Simulation summary

Crystal; Symmetry; Method; Total magnetic moment per formula unit [μB]
Ba2SrO6; P-62m, #189; DFT-r2SCAN; 0.00